DFT results

K7BaSbTe3 (Immm) / r2SCAN+rVV10 / unit cell volume 2178 Å³ / number of formula units Z 4